Simulation summary

CaAgSe2O8 (#12) by DFT-r2SCAN (remark: has imaginary modes) => softest phonon mode frequency (negative if unstable) -62 1/cm, maximum phonon frequency 949 1/cm, highest zone-centre LO frequency 949 1/cm
In3LaCa2 (#65) by DFT-r2SCAN => occupation n_5d per La atom 2.3, centroid of the occupied La 5d PDOS (E_F = 0) -1.89 eV, occupation n_4f per La atom 0.1, centroid of the occupied La 4f PDOS (E_F = 0) -1.02 eV, occupation n_5s per In atom 1.4, centroid of the occupied In 5s PDOS (E_F = 0) -5.38 eV
Na2LuS2 (P-3m1) by vdW-DF-cx => net magnetization 0.00 μB per atom
glassy (MgO)0.71(Al2O3)0.226(Ta2O5)0.065 by a learned potential => mass density ρ_m 3.794 g cm⁻³, total atomic number density 85.56 atoms/nm³, mean cation coordination number 4.814
Zn4YCa (#71) by DFT-r2SCAN => occupation n_4d per Y atom 2.8, centroid of the occupied Y 4d PDOS (E_F = 0) -1.77 eV, occupation n_3d per Zn atom 10, centroid of the occupied Zn 3d PDOS (E_F = 0) -7.24 eV
TiN(001) on top of TiC(001) by r2SCAN+rVV10 => W_sep 1.41 J/m^2, work of adhesion (lesser of the work of separation and twice the metal surface energy) 1.41 J/m^2, contact angle 102 degrees, interfacial spacing d 2.37 angstrom
MgSiO3 (magnesium metasilicate) (#155), pressure: 8 GPa by GW (G₀W₀@r2SCAN) => calculated energy gap 8.80 eV; vs experiment: MgSiO3 (enstatite, Pbca) at ambient pressure: band gap 8.8 eV (300 K, normal-incidence specular reflectance)
Ni4GaB (Immm) by DFT-r2SCAN => mean atomic volume 10.2 Å3/atom